First-principles data

We ran hybrid DFT (HSE06) on La2CuFeO6 (P21/c) and found that its unit-cell volume is 235.4 Å³ and its number of formula units Z is 2. When SrAlAuS3 (Cmcm) is calculated with hybrid DFT (HSE06), the volume of the unit cell is 529.0 Å³, the number of atoms in the cell is 24 and the volume per atom is 22.04 Å³. We ran DFT (PBEsol) on Ta2AgAl3 (P63/mmc) and found that its cell volume V (12 atoms) is 187.4 Å³. When GaTaCGe (P3m1) is calculated with MACE-MPA-0 (machine-learned potential), the volume of the conventional unit cell (Z = 2) is 134.6 Å³ and the volume per atom is 16.83 Å³. We ran DFT (r2SCAN) on Sr2La2O5 (Cmce) and found that its unit cell volume is 574.2 Å³ and its number of formula units Z is 4. When ordered BeS0.5Se0.5 (P-4m2) is calculated with optPBE-vdW, the unit cell volume (4 atoms) is 64.33 Å³. When HfNiSi2 (Pmm2) is calculated with DFT (PBEsol), the volume of the unit cell is 231.5 Å³, the number of atoms in the cell is 16 and the volume per atom is 14.47 Å³. When Ti4CN3 (Cmmm) is calculated with MACE-MPA-0 (machine-learned potential), the conventional cell volume is 154.2 Å³ and the number of atoms in the cell is 16. When Ag3CuI4 (P-43m) is calculated with DFT (PBE), the unit cell volume (Z = 1) is 272.8 Å³. We ran hybrid DFT (HSE06) on Li2WO3(TeO3) (P21/c) and found that its conventional cell volume is 490.0 Å³, its number of formula units Z is 4 and its volume per atom is 12.25 Å³. When MoCuAl4 (I4/mmm) is calculated with EAM (force field), the conventional cell volume is 240.2 Å³ and the number of formula units Z is 2. We ran GFN1-xTB (tight binding) on R8 Ge (R-3) and found that its volume of the unit cell (hexagonal axes, 24 atoms) is 538.2 Å³.